crystal, symmetry, functional, remark, total energy with respect to the P312-ordered phase [meV/atom]
TlRuCrO6, P-31m, TM, doubtful: it includes the strain energy of another functional's geometry, 6.692